Computed values

Within PBEsol, AlGaZn2 (C2/m, monoclinic) (at 8 GPa) is found to have a lowest optical phonon frequency at Γ (imaginary shown as negative) of 83.39 cm-1. ReAlGe (P4/nmm) was studied in r2SCAN, where its lowest optical phonon frequency at Γ (imaginary shown as negative) equals 126.0 cm-1, its average lattice thermal conductivity at 300 K equals 18.21 W/mK, its lattice thermal conductivity perpendicular to the c axis at 300 K equals 20.60 W/mK, its κ_L along the c axis at 300 K equals 13.44 W/mK and its orientation-averaged phonon thermal conductivity at 300 K for isotopically pure material equals 18.93 W/mK. RuLaBa2O6 (P-1, triclinic) (-0.5% biaxial strain in the (100) plane) was studied in PBEsol (remark: not the ground state), where its lowest optical phonon frequency at Γ (imaginary shown as negative) equals 38.56 cm-1. NiCo3AgNb (R3m, rhombohedral) (-0.75% biaxial strain in the (0001) plane) was studied in PBEsol, where its lowest optical phonon frequency at Γ (imaginary shown as negative) equals 131.2 cm-1. Within SevenNet-l3i5 (machine-learned potential), Cu2Co5 (R-3m, rhombohedral) is found to have a lowest optical phonon frequency at Γ (imaginary shown as negative) of 53.43 cm-1. Within r2SCAN, NbSr2O4 (I4/mmm, tetragonal) is found to have a lowest optical phonon frequency at Γ (imaginary shown as negative) of 93.68 cm-1. Within HSE06, CrV3Hf2 (R-3m, rhombohedral) is found to have a lowest optical phonon frequency at Γ (imaginary shown as negative) of 143.7 cm-1. In3Al2P3As2 (Imm2) (-2% biaxial strain in the (001) plane) was studied in GFN1-xTB (tight binding), where its lowest optical phonon frequency at Γ (imaginary shown as negative) equals 19.50 cm-1. Within r2SCAN, AuLiC2 (P-6m2, hexagonal) is found to have a lowest optical phonon frequency at Γ (imaginary shown as negative) of 132.3 cm-1. TiTaMoIr (F-43m) was studied in PET-OMat-S (machine-learned potential), where its lowest optical phonon frequency at Γ (imaginary shown as negative) equals 153.6 cm-1. SnK2Se3 (P-1, triclinic) (-1% biaxial strain in the (001) plane) was studied in r2SCAN, where its lowest optical phonon frequency at Γ (imaginary shown as negative) equals 36.90 cm-1, its average electronic part of the relative permittivity equals 4.200 and its long-wavelength index of refraction (isotropic average) equals 2.050. Within GAM, V2C (R-3m) is found to have a lowest optical phonon frequency at Γ (imaginary shown as negative) of 233.3 cm-1. Within SevenNet-0 (machine-learned potential), In7P5Sb2 (R3m, rhombohedral) is found to have a lowest optical phonon frequency at Γ (imaginary shown as negative) of 15.39 cm-1. Within MACE-MPA-0 (machine-learned potential), GaFe7 (I4/mmm, tetragonal) (-1.5% biaxial strain in the (110) plane) is found to have a lowest optical phonon frequency at Γ (imaginary shown as negative) of 146.6 cm-1. Bi2SrO4 (C2/m, monoclinic) (-1.5% biaxial strain in the (100) plane) was studied in r2SCAN+D3(BJ), where its lowest optical phonon frequency at Γ (imaginary shown as negative) equals 36.61 cm-1. Cu3Co (I4/mmm, tetragonal) was studied in r2SCAN, where its lowest optical phonon frequency at Γ (imaginary shown as negative) equals 183.5 cm-1. GaPdSrBa (R3m, rhombohedral) (at 2 GPa) was studied in r2SCAN, where its lowest optical phonon frequency at Γ (imaginary shown as negative) equals 52.25 cm-1. Within r2SCAN, Ca2SrSSe2 (Immm, orthorhombic) (-1.2% biaxial strain in the (001) plane) is found to have a lowest optical phonon frequency at Γ (imaginary shown as negative) of 113.5 cm-1, an average electronic part of the relative permittivity of 4.845 and a long-wavelength index of refraction (isotropic average) of 2.201. Na2CaSbH (P4/mmm) was studied in PET-MAD-S 1.6 (machine-learned potential), where its lowest optical phonon frequency at Γ (imaginary shown as negative) equals 103.8 cm-1. Within HSE06, NiInLa2B2N2 (P-4m2, tetragonal) is found to have a lowest optical phonon frequency at Γ (imaginary shown as negative) of 24.77 cm-1. Within PET-OMat-S (machine-learned potential), AlZn2AuTe4 (I-42m, tetragonal) is found to have a lowest optical phonon frequency at Γ (imaginary shown as negative) of 28.80 cm-1. Within PBEsol, Nb3Ta2Ti (P4/mmm, tetragonal) (+3% uniaxial strain along [110], other dimensions held) is found to have a lowest optical phonon frequency at Γ (imaginary shown as negative) of 48.41 cm-1. Within SevenNet-l3i5 (machine-learned potential), Be3MgSeTe3 (R3m) is found to have a lowest optical phonon frequency at Γ (imaginary shown as negative) of 27.98 cm-1. Within r2SCAN+D3(BJ), TiSeTe (P-3m1, trigonal) (on the lattice of HfSeTe) is found to have a lowest optical phonon frequency at Γ (imaginary shown as negative) of 17.04 cm-1.